Simulation summary

Task: estimate the r²SCAN+rVV10 result for CoGaSb2 (space group P21/c).
Answer: magnetic moment 0.00 μB/formula unit

Q: What does r²SCAN+rVV10 give for Ba2ZnCl6 (space group P-62m, #189)?
A: The magnetic moment is 0.00 μB/formula unit.